First-principles data

YSnTe in P4/nmm, recoil-free γ-ray resonance absorption by tin-119 by r2SCAN+rVV10 => chemical isomer shift of tin relative to SnO2 or CaSnO3 2.11 mm/s, quadrupole splitting ΔE_Q of Sn 1.68 mm/s, V_zz at the Sn nucleus -20.3 ×10²¹ V/m², Sn-site field-gradient asymmetry parameter 0.00
Mg4Ag15Sn in P4/mmm, recoil-free γ-ray resonance absorption by tin-119 by r²SCAN => chemical isomer shift of tin relative to SnO2 or CaSnO3 2.06 mm/s